First-principles data

DFT (r2SCAN) predicts that monoclinic H2O8Se2Zn (P21/c) (at 300 K) has a lattice contribution to the thermal conductivity along b within one grain of size 100 nm of 1.6 W/m·K.
r2SCAN+rVV10 predicts that the AgCuS(010) (Cmcm)/ZnSe(100) (F-43m) interface has an ideal work of separation of 1.16 J/m^2, a d_min (film–substrate) of 2.22 angstrom and a dipole-induced potential shift at the interface of 0.172 eV.
r2SCAN+rVV10 gives C18H18Bi2Br6S4 (P-1) a stiffness coefficient c24 of 0.5 GPa, a stiffness coefficient c25 of -0.4 GPa, a stiffness coefficient c26 of 0.1 GPa, a stiffness coefficient c34 of 1.1 GPa, a stiffness coefficient c35 of -4.7 GPa and a stiffness coefficient c36 of -3.1 GPa.
r2SCAN+U predicts that BaFe2O4 (Cmc21) has a specific heat (300 K) of 0.448 kJ/(kg K).
DFT (r2SCAN) gives tetragonal ZnZr2 (I4/mcm) a size of the Zn NMR quadrupolar coupling CQ of 12.8 MHz and a maximum zinc nuclear quadrupole resonance (NQR) frequency of 3.83 MHz.
r2SCAN+U gives TiVMoO6 (P42nm) a nearest-neighbour bond length d(Mo–O) of 1.91 angstrom, a nearest-neighbour bond length d(Ti–O) of 1.91 angstrom and a nearest-neighbour bond length d(V–O) of 1.97 angstrom.
r2SCAN+rVV10 predicts that monoclinic Br3Sc2 (C2/m) has an average Bader volume of Sc of 16.1 Å³ and an average Bader volume of Br of 35.6 Å³.
DFT (PBEsol) gives trigonal CdKLiS2 (P3m1) (remark: without LO-TO splitting) a highest optical phonon frequency at Γ of 345 cm^-1.